r2SCAN+U run on Ni₂Cu₂O₅ (No. 12) finished: cell volume V (18 atoms) = 174.8 Å³
DFT (r2SCAN) run on B1 CdO finished: unit cell volume (8 atoms) = 104.2 Å³
DFT (r2SCAN) run on TlPdEr (No. 189) finished: cell volume V (9 atoms) = 193.5 Å³
r2SCAN+rVV10 run on BAs (No. 194) finished: volume of the unit cell (4 atoms) = 73.71 Å³, volume per atom = 18.43 Å³
GFN1-xTB (tight binding) run on In₄AsN₃ (No. 215) finished: cell volume V (Z = 1) = 155.4 Å³, volume per atom = 19.43 Å³
DFT (PBE) run on SnMgO₂ (No. 129) finished: cell volume V (Z = 2) = 125.1 Å³
DFT (r2SCAN) run on Ca4Sn2SeO7 (Pm) finished: unit cell volume = 203.9 Å³, number of formula units Z = 1
PET-MAD-S 1.6 (machine-learned potential) run on Lu2PdAl6 (P-3m1) finished: unit cell volume = 162.7 Å³, number of atoms in the cell = 9